| Compound | Symmetry | Theory | Result |
|---|---|---|---|
| GeSi₄Sn₅ | No. 160 | PET-MAD-S 1.6 (machine-learned potential) | cell volume V (hexagonal axes) 824.4 Å³; number of formula units Z 3 |
| NaCl-type indium monotelluride | - | GGA-PBEsol | volume of the unit cell 233.6 Å³; number of formula units Z 4; volume per atom 29.20 Å³ |
| ZnSnF6 | P312 | r²SCAN | unit cell volume 101.4 Å³; number of formula units Z 1; volume per atom 12.67 Å³ |
| BaS₄Sr₃ | No. 65 | r²SCAN | unit cell volume 463.8 Å³; number of formula units Z 2 |
| cesium strontium chloride | No. 8 | LDA | unit cell volume 333.0 Å³; number of formula units Z 2 |
| Cl₄H₄NP | No. 12 | r2SCAN+D4 | conventional cell volume (Z = 4) 813.6 Å³ |
| Cu₄La₅Zn | No. 123 | r²SCAN | unit cell volume (10 atoms) 247.1 Å³ |
| PbC₂NH₈I₂Br | No. 1 | optB86b-vdW | unit-cell volume 247.5 Å³; number of atoms in the cell 15; volume per atom 16.50 Å³ |
| CdCu₂GeS₂Se₂ | No. 5 | MACE-MPA-0 (machine-learned potential) | unit-cell volume 353.7 Å³; number of formula units Z 2 |
| Na3Si17 | Fd-3m | rVV10 | conventional cell volume 3278 Å³; number of atoms in the cell 160; volume per atom 20.49 Å³ |
| Cu₈Sn₄Sr₃ | No. 186 | r²SCAN | volume of the conventional unit cell (Z = 2) 588.6 Å³ |
| AlC₂Ti₂V | No. 186 | GGA-PBEsol | cell volume V (Z = 2) 141.5 Å³; volume per atom 11.79 Å³ |
| CaZrAl8 | C2/m | r²SCAN | unit cell volume 387.8 Å³; number of formula units Z 2 |
| MoNb₂O₆ | No. 143 | r²SCAN | volume of the conventional unit cell (18 atoms) 204.2 Å³; volume per atom 11.34 Å³ |
| C2H12F6N2Si | C2/c | r2SCAN+rVV10 | conventional cell volume 809.6 Å³; number of formula units Z 4 |
| Ag₃CuF₈ | No. 166 | r²SCAN | cell volume (hexagonal axes, 36 atoms) 453.0 Å³ |